Simulation summary

## vanadium pentachloride (P-1)
r2SCAN+SOC results
spin splitting of the valence band: 0.00 meV
VB spin-splitting coefficient α: 0.00 eV Å
SOC-induced conduction-band spin splitting: 0.00 meV
spin-splitting strength α in the conduction band: 0.00 eV Å

## amorphous Mg39Al37Hf24 oxide
r²SCAN results
remark: a learned potential made the glass
static relative permittivity: 11.662